| Compound | Space group | Theory | Maximum local magnetic moment [μB] | Volume magnetization μ_0M [T] | Energy of the lowest non-ferromagnetic order relative to the ferromagnetic state [meV per magnetic atom] |
|---|---|---|---|---|---|
| LiMn3O6 | C2/m | r²SCAN | 3.25 | 0.00 | -28 |